Computed values

When LaTeI (Pnma) (wavelength: 193, thickness: 2000, diameter: 50, bias: 3, gap: HSE06, bands: semilocal) is calculated with AMSET (on r²SCAN's bands), the electron mobility in the photodiode is 6.6 cm²/Vs and the hole mobility in the photodiode is 5.5 cm²/Vs.

We ran AMSET (on HSE06's bands) on ZnAs2 (P21/c) (wavelength: 850, thickness: 600, diameter: 5, bias: 1.2, gap: HSE06, bands: hse06) and found that its electron mobility in the photodiode is 1060.5 cm²/Vs and its hole mobility in the photodiode is 318.4 cm²/Vs.